Researchers measured Nb0.5Zr0.5 (Im-3m, bcc) and found that its Sommerfeld coefficient is 8.3 mJ/(mol K²). Researchers measured TiC0.5 and found that its Sommerfeld coefficient is 2.81 mJ/(mol K²). Researchers measured Ag (low temperature) and found that its Sommerfeld coefficient is 0.66 mJ/(mol K²). Researchers measured Sn (tetragonal) and found that its Sommerfeld coefficient is 1.77 mJ/(mol K²). Researchers measured Pt and found that its Sommerfeld coefficient is 6.72 mJ/(mol K²).